Simulation summary

| formula | symmetry | functional | unit cell volume (Z = 2) [Å³] |
|---|---|---|---|
| CsRb2SrBr5 | No. 71 | r2SCAN+rVV10 | 764.3 |